First-principles data

| formula | space group | system | experiment | method | result |
|---|---|---|---|---|---|
| AlB2-type MoB<sub>2</sub> | - | external pressure of 12 GPa | - | PET-MAD-S 1.6 (machine-learned potential) | lowest q = 0 optical phonon frequency ν<sub>opt</sub> (minus sign if imaginary) 357.3 1/cm |
| Ti<sub>4</sub>CN<sub>3</sub> | Pm-3m | - | - | DFT-PBEsol | volume per atom 9.4 A^3/atom |
| Yb<sub>2</sub>AlGe<sub>2</sub> | P4/mbm | - | - | DFT (r2SCAN) | volume per atom 21.0 A^3/atom |
| ordered Hf<sub>0.25</sub>Zr<sub>0.25</sub>Ti<sub>0.5</sub>O<sub>2</sub> | Pm | uniaxial strain ε = +0.75% along [010] | - | DFT-PBEsol | reciprocal of the direction-averaged inverse hole effective mass 3.124 m_e; elastic strain energy 0.270 meV/atom; stress along the uniaxial loading direction (positive for tension) 0.675 GPa |
| NaMoO<sub>3</sub> | Pnma | - | - | DFT (r2SCAN) | crystallographic density D<sub>x</sub> 4.90 g/cm³; formation energy with respect to competing phases 6 meV/atom; cohesive energy 5.24 eV per atom; total density of states (TDOS) at E<sub>F</sub> 0.23 per eV per atom |
| antifluorite Li<sub>2</sub>O | - | - | band gap = 8.0 eV (single crystal) | DFT (r2SCAN) | computed band gap E<sub>g</sub> 5.77 eV |
| LaPt<sub>2</sub>Si<sub>2</sub> | I4/mmm | - | - | DFT (r2SCAN) | crystallographic density D<sub>x</sub> 10.40 g/cm³; cohesive energy 6.06 eV per atom; total density of states (TDOS) at E<sub>F</sub> 0.357 per eV per atom |
| WSe<sub>2</sub> | C2/m | - | WSe2 (P63/mmc): density = 9.32 g/cm³, cohesive energy = 5.13 eV per atom (heats of formation) | DFT-PBE | crystallographic density D<sub>x</sub> 7.46 g/cm³; formation energy with respect to competing phases 92 meV/atom; cohesive energy 5.01 eV per atom; total density of states (TDOS) at E<sub>F</sub> 0.15 per eV per atom |
| TaNb<sub>2</sub>N<sub>3</sub> | P-62m | - | - | MACE-MPA-0 (machine-learned potential) | E<sub>form</sub> -1.09 eV per atom |
| antifluorite Na<sub>2</sub>Se | - | - | - | GW (G₀W₀@PBE) | computed band gap E<sub>g</sub> 3.64 eV |
| Eu<sub>2</sub>(CN<sub>2</sub>)Cl<sub>2</sub> | C2/m | - | - | DFT (r2SCAN) | incompressibility 48 GPa |
| LiNi<sub>2</sub>F<sub>5</sub> | I4<sub>1</sub>/amd | - | - | r²SCAN+U | computed band gap E<sub>g</sub> 4.62 eV |
| GaS | R3m | sheet, 4 layers | - | PBE+D3(BJ) | cleavage energy E<sub>cl</sub> 0.31 J/m2 |
| HfPtSi | F-43m | - | - | GLLB-SC | electron effective mass m* 0.91 m_e |
| NaSbF6 | R-3 | - | - | DFT (r2SCAN) | crystallographic density D<sub>x</sub> 3.55 g/cm³; formation energy with respect to competing phases -197 meV/atom |
| RhPS | Pca2<sub>1</sub> | - | - | hybrid DFT (HSE06) | E<sub>form</sub> -0.98 eV per atom |